DFT results

C18H32O22Y2 (P-1) by HSE06 hybrid DFT → theoretical least direct gap 3.38 eV, theoretical band gap with spin-orbit coupling 3.38 eV